r²SCAN-L gives TaNb₅C₃Se₆ (Cm, no. 8) an average DOS within approximately ±0.4 eV of the Fermi level of 0.260 states/eV per atom.